Computed values

In experiments on MgV2O6 (C2/m), the formation enthalpy is -526.19 kcal/mol (298 K). columbite-type MgV2O6 in Pbcn was studied in r²SCAN, where its formation energy from the elements equals -2.65 eV atom⁻¹.

Within HSE, the point defect Fe_In in monoclinic yttrium indium sulfide (YIn3S6) in #11 (site 2e at 0.98 0.25 0.7) is found to have an E(0/3+) - E_VBM of 0.33 eV and an E_CBM - E(0/3+) of 1.64 eV.

Within r2SCAN+rVV10, Mg6PdBi3 in P21/m is found to have a first-neighbor distance r(Mg–Pd) of 2.62 Å and a first-neighbor distance r(Mg–Bi) of 2.86 Å.

CB electrons in trigonal silver tantalum fluoride (AgTaF6) in #163 was studied in HSE06 + SOC (remark: The electrons are so heavy that they may hop rather than move in bands, which the calculation assumes), where its Seebeck coefficient (1e+18 cm⁻³ doping, 900 K) equals -832 μV/K, its Seebeck coefficient (1e+19 cm⁻³ doping, 900 K) equals -634 μV/K, its Seebeck coefficient (1e+20 cm⁻³ doping, 900 K) equals -435 μV/K and its Seebeck coefficient (1e+21 cm⁻³ doping, 900 K) equals -236 μV/K.

Within r²SCAN, CoPS in Pca21 (remark: without LO-TO splitting) is found to have a highest-frequency Γ mode without LO–TO splitting of 486 1/cm.

tetragonal MgRu2Al3 intermetallic in #123 was studied in r²SCAN, where its cell parameter a equals 3.072 Å and its c-axis lattice parameter equals 9.362 Å.

Ba4Sr2Ca3 in P-1 was studied in r²SCAN, where its E above hull equals 0.0 meV/atom, its cohesive energy equals 2.02 eV atom⁻¹ and its volumetric mass density equals 2.80 g/cc.

The point defect Al_Mg in alpha-Mg2V2O7 (site 4e at 0.15 0.12 0.46) was studied in r2SCAN with HSE06 band edges (remark: further charges may be stable), where its zero-phonon line energy E_ZPL for capture of a hole by the defect with charge 0 equals 3.75 eV, its average vibrational quantum for hole capture by a center of charge 0 equals 90 meV and its free-to-bound emission peak (radiative hole capture, initial q = 0) equals 3.36 eV.

Within r²SCAN, the 121Sb Mössbauer spectrum of Ca2Rh4InSb3 in P-4m2 is found to have an average isomer shift relative to InSb of 1.93 mm/s.

Within r2SCAN+rVV10, tetragonal Ca2La4As3N2 in #139 is found to have a volume-normalised absorption cross-section of a small spherical particle in water over 400–700 nm of 6.5 μm²/μm³ and a volume-normalised absorption cross-section of a small spherical particle in water over 700–1350 nm of 1.6 μm²/μm³.

tetragonal Hf3Fe2Ru intermetallic in #123 was studied in r²SCAN, where its B_0 equals 174 GPa.

A neutral H interstitial in MgScRh4 in F-43m (24-atom cell, from the pure elements) was studied in r²SCAN (remark: doubtful: it includes the strain energy of another functional's geometry), where its energy of formation equals 0.18 eV.

Within r2SCAN with HSE06 band edges, the point defect B_Al in cubic MgTiIrAl intermetallic in #216 is found to have a photoluminescence linewidth at room temperature for recombination of a valence-band hole with the defect in charge state -1 of 0.31 eV.

tetragonal PbTiO3 (100) with a hexagonal Ti (10-11) overlayer was studied in r2SCAN+rVV10 (remark: this method failed a lab check: work of separation), where its separation work equals 3.46 J/m².

Within HSE, rhombohedral cobalt manganese oxide (CoMn3O8) in #166 is found to have an electronic dielectric constant of 6.89, an optical refractive index of 2.62, a birefringence of 1.212, a reflectivity below the band gap of 0.201 and an optical polarizability of 19.6 Å³ per formula unit.

tetragonal HfPd intermetallic in #129 was studied in GGA-PBEsol, where its frequency of the lowest Γ-point optical mode (negative values denote imaginary frequencies) equals 106.8 1/cm.